Computed values

r2SCAN gives SrNi2Ga2 in Fddd a Ni quadrupolar coupling constant C_Q (absolute value) of 5.82 MHz, a frequency of the uppermost Ni NQR line of 2.98 MHz, a V_zz(Ga) of 10.7 ×10²¹ V/m², a gallium electric field gradient (EFG) asymmetry parameter of 0.44, a Ga quadrupolar coupling constant C_Q (absolute value) of 44.1 MHz and a frequency of the uppermost Ga NQR line of 22.7 MHz.
r2SCAN gives potassium lutetium double molybdate in Pbcn a Lu quadrupolar coupling constant C_Q (absolute value) of 1205 MHz, a frequency of the uppermost Lu NQR line of 251 MHz, a V_zz(Mo) of -8.82 ×10²¹ V/m², a molybdenum electric field gradient (EFG) asymmetry parameter of 0.44, a Mo quadrupolar coupling constant C_Q (absolute value) of 4.69 MHz and a frequency of the uppermost Mo NQR line of 1.36 MHz.
r2SCAN predicts that LaCoRhSn2 in P4/nmm has a Co quadrupolar coupling constant C_Q (absolute value) of 21.1 MHz, a frequency of the uppermost Co NQR line of 4.35 MHz, a V_zz(Rh) of -1.17 ×10²¹ V/m² and a rhodium electric field gradient (EFG) asymmetry parameter of 0.82.
r2SCAN predicts that LaNi2GeN in Cmcm has a Ni quadrupolar coupling constant C_Q (absolute value) of 8.27 MHz, a frequency of the uppermost Ni NQR line of 4.15 MHz, a V_zz(Ge) of 2.23 ×10²¹ V/m², a germanium electric field gradient (EFG) asymmetry parameter of 0.86, a Ge quadrupolar coupling constant C_Q (absolute value) of 10.6 MHz and a frequency of the uppermost Ge NQR line of 1.65 MHz.
r2SCAN predicts that Mg2Rh3In in Cmmm has an In quadrupolar coupling constant C_Q (absolute value) of 58.9 MHz and a frequency of the uppermost In NQR line of 9.31 MHz.
r2SCAN+U predicts that RbK2PuI8 in P-1 has a K quadrupolar coupling constant C_Q (absolute value) of 0.726 MHz and a frequency of the uppermost K NQR line of 0.405 MHz.
r2SCAN gives Nb2Mn3Pt in R-3m a Mn quadrupolar coupling constant C_Q (absolute value) of 20.4 MHz and a frequency of the uppermost Mn NQR line of 6.07 MHz.
r2SCAN gives ZnTi3N2 in P63/mmc a N quadrupolar coupling constant C_Q (absolute value) of 0.166 MHz and a frequency of the uppermost N NQR line of 0.125 MHz.
r2SCAN+rVV10 predicts that C22H26Br2CuN2O4 in P-1 has a Cu quadrupolar coupling constant C_Q (absolute value) of 24.0 MHz, a frequency of the uppermost Cu NQR line of 13.1 MHz, a V_zz(Br) of 71.5 ×10²¹ V/m², a bromine electric field gradient (EFG) asymmetry parameter of 0.11, a Br quadrupolar coupling constant C_Q (absolute value) of 534 MHz and a frequency of the uppermost Br NQR line of 267 MHz.
r2SCAN gives La2MgPt4Sb3 in P-4m2 a Mg quadrupolar coupling constant C_Q (absolute value) of 0.258 MHz and a frequency of the uppermost Mg NQR line of 0.077 MHz.
r2SCAN predicts that LaPdGa4 in Cmcm has a Pd quadrupolar coupling constant C_Q (absolute value) of 21.7 MHz and a frequency of the uppermost Pd NQR line of 5.84 MHz.
r2SCAN gives Mg2Zn6Ga in P-3m1 a Zn quadrupolar coupling constant C_Q (absolute value) of 4.43 MHz, a frequency of the uppermost Zn NQR line of 1.32 MHz, a V_zz(Ga) of -4.27 ×10²¹ V/m², a gallium electric field gradient (EFG) asymmetry parameter of 0.00, a Ga quadrupolar coupling constant C_Q (absolute value) of 17.6 MHz and a frequency of the uppermost Ga NQR line of 8.82 MHz.
r2SCAN+rVV10 gives Ba2SrBi2 in P4/mbm a Sr quadrupolar coupling constant C_Q (absolute value) of 103 MHz, a frequency of the uppermost Sr NQR line of 17.1 MHz, a V_zz(Bi) of -24.6 ×10²¹ V/m², a bismuth electric field gradient (EFG) asymmetry parameter of 0.07, a Bi quadrupolar coupling constant C_Q (absolute value) of 251 MHz and a frequency of the uppermost Bi NQR line of 41.9 MHz.
r2SCAN predicts that ZrPdIn in P63/mmc has a Pd quadrupolar coupling constant C_Q (absolute value) of 97.1 MHz, a frequency of the uppermost Pd NQR line of 29.1 MHz, a V_zz(In) of 12.7 ×10²¹ V/m², an indium electric field gradient (EFG) asymmetry parameter of 0.00, an In quadrupolar coupling constant C_Q (absolute value) of 237 MHz and a frequency of the uppermost In NQR line of 39.6 MHz.
r2SCAN predicts that K2SrNb6F18 in R-3 has a Sr quadrupolar coupling constant C_Q (absolute value) of 0.673 MHz, a frequency of the uppermost Sr NQR line of 0.112 MHz, a V_zz(Nb) of -17.4 ×10²¹ V/m², a niobium electric field gradient (EFG) asymmetry parameter of 0.07, a Nb quadrupolar coupling constant C_Q (absolute value) of 135 MHz and a frequency of the uppermost Nb NQR line of 22.5 MHz.
r2SCAN predicts that CuAuO2 in P63/mmc has an O quadrupolar coupling constant C_Q (absolute value) of 4.32 MHz and a frequency of the uppermost O NQR line of 1.30 MHz.
r2SCAN+rVV10 predicts that BaCa2MgTe4 in Cmcm has a Ca quadrupolar coupling constant C_Q (absolute value) of 0.937 MHz, a frequency of the uppermost Ca NQR line of 0.200 MHz, a V_zz(Mg) of 0.158 ×10²¹ V/m², a magnesium electric field gradient (EFG) asymmetry parameter of 0.14, a Mg quadrupolar coupling constant C_Q (absolute value) of 0.758 MHz and a frequency of the uppermost Mg NQR line of 0.227 MHz.
r2SCAN predicts that SrNi2Sn in P63/mmc has a Ni quadrupolar coupling constant C_Q (absolute value) of 12.5 MHz, a frequency of the uppermost Ni NQR line of 6.23 MHz, a V_zz(Sn) of 21.7 ×10²¹ V/m² and a tin electric field gradient (EFG) asymmetry parameter of 0.00.
r2SCAN gives MgNi2Si in P63/mmc a Ni quadrupolar coupling constant C_Q (absolute value) of 5.40 MHz, a frequency of the uppermost Ni NQR line of 2.70 MHz, a V_zz(Si) of 6.04 ×10²¹ V/m² and a silicon electric field gradient (EFG) asymmetry parameter of 0.00.
r2SCAN predicts that Gd2MgGe2 in P4/mbm has a Mg quadrupolar coupling constant C_Q (absolute value) of 1.25 MHz, a frequency of the uppermost Mg NQR line of 0.374 MHz, a V_zz(Ge) of 9.67 ×10²¹ V/m², a germanium electric field gradient (EFG) asymmetry parameter of 0.96, a Ge quadrupolar coupling constant C_Q (absolute value) of 45.8 MHz and a frequency of the uppermost Ge NQR line of 7.03 MHz.
r2SCAN+rVV10 gives NH4NiWSe4 in P1 a Ni quadrupolar coupling constant C_Q (absolute value) of 55.5 MHz, a frequency of the uppermost Ni NQR line of 28.0 MHz, a V_zz(W) of -18.8 ×10²¹ V/m² and a tungsten electric field gradient (EFG) asymmetry parameter of 0.32.
r2SCAN+U gives Sr4ScMoO8 in P2/m a Mo quadrupolar coupling constant C_Q (absolute value) of 7.37 MHz and a frequency of the uppermost Mo NQR line of 2.10 MHz.
r2SCAN gives SrLaCu2Si2 in P-3m1 a La quadrupolar coupling constant C_Q (absolute value) of 18.1 MHz, a frequency of the uppermost La NQR line of 3.89 MHz, a V_zz(Cu) of 6.26 ×10²¹ V/m², a copper electric field gradient (EFG) asymmetry parameter of 0.00, a Cu quadrupolar coupling constant C_Q (absolute value) of 33.3 MHz and a frequency of the uppermost Cu NQR line of 16.6 MHz.
r2SCAN gives BaZn3(CO3)4 in R32 a Zn quadrupolar coupling constant C_Q (absolute value) of 3.97 MHz and a frequency of the uppermost Zn NQR line of 1.18 MHz.
r2SCAN predicts that VNiRuGa in I-4m2 has a Ni quadrupolar coupling constant C_Q (absolute value) of 10.8 MHz, a frequency of the uppermost Ni NQR line of 5.42 MHz, a V_zz(Ru) of -0.88 ×10²¹ V/m², a ruthenium electric field gradient (EFG) asymmetry parameter of 0.00, a Ru quadrupolar coupling constant C_Q (absolute value) of 9.77 MHz and a frequency of the uppermost Ru NQR line of 2.93 MHz.
r2SCAN gives LaScSe2 in R-3m a Sc quadrupolar coupling constant C_Q (absolute value) of 0.696 MHz, a frequency of the uppermost Sc NQR line of 0.149 MHz, a V_zz(Se) of -0.19 ×10²¹ V/m² and a selenium electric field gradient (EFG) asymmetry parameter of 0.00.
r2SCAN gives Hf2GeSb in R3m a Sb quadrupolar coupling constant C_Q (absolute value) of 27.6 MHz and a frequency of the uppermost Sb NQR line of 8.28 MHz.
r2SCAN predicts that La3Mg3PtAu2 in P-62m has a Mg quadrupolar coupling constant C_Q (absolute value) of 3.90 MHz and a frequency of the uppermost Mg NQR line of 1.14 MHz.
r2SCAN+U gives Ac3Ni2MnO9 in P-3m1 a Mn quadrupolar coupling constant C_Q (absolute value) of 0.798 MHz and a frequency of the uppermost Mn NQR line of 0.239 MHz.
r2SCAN+rVV10 predicts that RbCuHfTe2S in Cmcm has a Cu quadrupolar coupling constant C_Q (absolute value) of 15.8 MHz, a frequency of the uppermost Cu NQR line of 8.59 MHz, a V_zz(Hf) of -6.30 ×10²¹ V/m², a hafnium electric field gradient (EFG) asymmetry parameter of 0.03, a Hf quadrupolar coupling constant C_Q (absolute value) of 514 MHz and a frequency of the uppermost Hf NQR line of 110 MHz.
r2SCAN gives NdGeBO5 in P21/c a B quadrupolar coupling constant C_Q (absolute value) of 1.15 MHz and a frequency of the uppermost B NQR line of 0.614 MHz.
r2SCAN+rVV10 predicts that C13H11ClO3S in P-1 has a Cl quadrupolar coupling constant C_Q (absolute value) of 70.7 MHz and a frequency of the uppermost Cl NQR line of 35.4 MHz.